monoclinic ZrPd₆Pt₂ in C2/m, No. 12; r2SCAN; density of states at the Fermi level with spin-orbit coupling 0.88 per eV per atom
tetragonal BaMgAlSn₂ in I4̄m2, No. 119, +0.75% shear deformation between [001] and [100]; LDA (VWN); density of electronic states g(E) within roughly 0.2 eV on either side of the Fermi level 0.411 states/eV per atom